At the DFT-r2SCAN level, ThLi2As2 (#164) shows a unit cell volume (5 atoms) of 112.0 Å³ and a volume per atom of 22.39 Å³.
At the PBE+U level, TaNi3Ag2O8 (#166) shows a unit cell volume (hexagonal axes) of 512.4 Å³ and a number of formula units Z of 3.
At the r2SCAN+U level, OsCr2CsO6 (#193) shows a unit cell volume of 333.6 Å³ and a number of formula units Z of 2.
According to r2SCAN+rVV10, TaIrRuSe6 (#31) has a conventional cell volume of 768.6 Å³ and a number of atoms in the cell of 36.